Calculations on NbPd6Zn in P4/mmm with PBEsol+DMFT yield a γ of 4.528 mJ/(mol K²).

With PBEsol+DMFT, we obtain for Ag₃VSe₄ in No. 46 a γ of 14.064 mJ/(mol K²).

Calculations on CaNiIn2 in Cmcm with PBEsol+DMFT yield a γ of 5.192 mJ/(mol K²).

With PBEsol+DMFT, we obtain for Co₄Al₃Si in No. 123 (under 10 GPa pressure) a γ of 20.096 mJ/(mol K²).

With PBEsol+DMFT, we obtain for Nb₂RuCo in No. 123 a γ of 15.660 mJ/(mol K²).

With PBEsol+DMFT, we obtain for the CoPdP (1 0 0) surface in No. 129 (3.6 Å thick) a γ of 4.263 mJ/(mol K²).

With PBEsol+DMFT, we obtain for BaAuNiAs₂ in No. 119 a γ of 10.115 mJ/(mol K²).

Calculations on Mo₂O₃ in No. 167 (+2% [11-20] uniaxial strain, lateral dimensions fixed) with PBEsol+DMFT yield a γ of 1.180 mJ/(mol K²).

With PBEsol+DMFT, we obtain for Mo₄ZrS₁₀ in No. 164 a γ of 12.33 mJ/(mol K²).

With PBEsol+DMFT, we obtain for NiTeO in No. 129 a γ of 45.60 mJ/(mol K²).

With PBEsol+DMFT, we obtain for BaNiAuP in P4/nmm a γ of 7.548 mJ/(mol K²).

With PBEsol+DMFT, we obtain for Pt₂NiAg in No. 166 a γ of 30.032 mJ/(mol K²).

With PBEsol+DMFT, we obtain for Ag₃RuF₇ in No. 8 a γ of 47.30 mJ/(mol K²).

Calculations on LuNi₅ in No. 191 with PBEsol+DMFT yield a γ of 37.704 mJ/(mol K²).

With PBEsol+DMFT, we obtain for the Ti₂V₂C₃ (0 0 1) surface in No. 12 (4.9 Å thick) a γ of 19.215 mJ/(mol K²).

With PBEsol+DMFT, we obtain for Al2Co5Ni in I4/mmm (on the lattice of Fe2Co5Ni) a γ of 64.200 mJ/(mol K²).

With PBEsol+DMFT, we obtain for BaScRhO₆ in No. 163 (under biaxial strain of -3% in the (0001) plane, other dimensions fixed) a γ of 18.585 mJ/(mol K²).

Calculations on the (100) surface of VWRu in P4/nmm (7.6 Å film) with PBEsol+DMFT yield a γ of 9.795 mJ/(mol K²).

With PBEsol+DMFT, we obtain for Pd₃CuAgSb in No. 6 a γ of 5.130 mJ/(mol K²).

Calculations on Ir8Co in I4/mmm with PBEsol+DMFT yield a γ of 22.923 mJ/(mol K²).

With PBEsol+DMFT, we obtain for FeGa₂Si in No. 194 (-3.6% (0001) biaxial strain) a γ of 4.584 mJ/(mol K²).

With PBEsol+DMFT, we obtain for HfNbSi in No. 46 a γ of 4.647 mJ/(mol K²).

With PBEsol+DMFT, we obtain for TaNbS4 in P-3m1 (2 + 2 superlattice) a γ of 9.444 mJ/(mol K²).

Calculations on the Ti₂VSi₂Ge (1 0 0) surface in No. 65 (10.6 Å thick) with PBEsol+DMFT yield a γ of 12.726 mJ/(mol K²).

Calculations on Ti₂TaSi₆ in No. 21 with PBEsol+DMFT yield a γ of 6.822 mJ/(mol K²).

With PBEsol+DMFT, we obtain for HfPd2Co in P4/mmm a γ of 21.540 mJ/(mol K²).

Calculations on PdNiSi in No. 129 with PBEsol+DMFT yield a γ of 1.023 mJ/(mol K²).

Calculations on Cr2Rh in Fd-3m with PBEsol+DMFT yield a γ of 4.956 mJ/(mol K²).

Calculations on PdAu₃ in No. 139 with PBEsol+DMFT yield a γ of 2.764 mJ/(mol K²).

Calculations on the La₃Ni₂N₃P₂ (1 0 0) surface in No. 139 (5.7 Å thick) with PBEsol+DMFT yield a γ of 4.94 mJ/(mol K²).

Calculations on fcc Rh (-1% uniaxial deformation along [110]) with PBEsol+DMFT yield a γ of 3.642 mJ/(mol K²). Experiment gives unstrained Rh (Fm-3m) a Sommerfeld coefficient of 4.85 mJ/(mol K²) (from heat capacity above 10 K).

Calculations on MnCo in P4/mmm with PBEsol+DMFT yield a γ of 18.150 mJ/(mol K²).